AgLaO3 (Pbcm) was studied in DFT (r2SCAN), where its specific heat cv at 298 K equals 0.345 J/(g K). CaRbAs (P4/nmm) was studied in r2SCAN+rVV10, where its specific heat cv at 298 K equals 0.360 J/(g K).